MgAl2Se4 on MoSTe | r²SCAN+rVV10 with HSE06 band edges | conduction band lineup (MgAl₂Se₄ measured from MoSTe): -0.025 eV
PdS₂/MoTeS heterobilayer | r²SCAN+rVV10 with HSE06 band edges | conduction band lineup (PdS₂ measured from MoTeS): 0.700 eV
ZrNI/ZrNCl heterobilayer | r²SCAN+rVV10 with HSE06 band edges | conduction band lineup (ZrNI measured from ZrNCl): 0.346 eV
PtTeS on BiClTe | r²SCAN+rVV10 with HSE06 band edges | conduction band lineup (PtTeS measured from BiClTe): -0.662 eV